DFT results

Calculations on Sc2AgSn (Fm-3m) with r²SCAN yield an electrons per atom (filled shells, Sc 3d) of 1.9, a band centre from the Fermi level (filled shells, Sc 3d) of -1.78 eV, an electrons per atom (filled shells, Ag 4d) of 9.8, a band centre from the Fermi level (filled shells, Ag 4d) of -5.42 eV, an electrons per atom (filled shells, Sn 5s) of 1.4 and a band centre from the Fermi level (filled shells, Sn 5s) of -8.15 eV.